Simulation summary

compound & symmetry & theory & result \\
\hline
K3AlF6 (potassium hexafluoroaluminate) & Fm-3m & DFT (PBEsol) & unit-cell volume (Z = 4) 628.0 Å³ \\
Cu7HfN16Ta7Tc & C2/m & DFT (r2SCAN) & volume of the conventional unit cell 805.8 Å³; number of formula units Z 2; volume per atom 12.59 Å³ \\
C3Ta3VW2 & P3m1 & rev-vdW-DF2 & unit-cell volume (Z = 1) 115.5 Å³ \\
AgCl6CoK2 & P-3m1 & DFT (PBEsol) & unit cell volume (Z = 1) 255.9 Å³ \\
BaH7NaOs & C2221 & DFT (r2SCAN) & volume of the unit cell (40 atoms) 508.8 Å³; volume per atom 12.72 Å³ \\
Au2Ge & I41/amd & DFT (r2SCAN) & volume of the unit cell (12 atoms) 235.7 Å³ \\
Bi2Pt8Te & P4/mmm & PET-OMAD-S (machine-learned potential) & volume of the unit cell (11 atoms) 200.0 Å³; volume per atom 18.18 Å³ \\
KPdTe & Pnma & DFT (PBEsol) & volume of the unit cell (12 atoms) 361.3 Å³; volume per atom 30.11 Å³ \\